Simulation summary

| formula | system | theory | adhesion energy between the two layers [J/m^2] |
|---|---|---|---|
| ZrSSe | 2D sheet, bilayer, one layer rotated by 180°, S directly above Se | PBE+D3(BJ) | 0.276 |
| GaTe | 2D sheet, bilayer, one layer rotated by 180°, Te at the hollow site | PBE+D3(BJ) | 0.312 |
| PtS2 | sheet, two layers, parallel, S over Pt | PBE+D3(BJ) | 0.412 |
| BiSbSeTe2 | sheet, two layers, turned 180°, Te over Se | MACE-MPA-0+D3(BJ) (machine-learned potential) | 0.433 |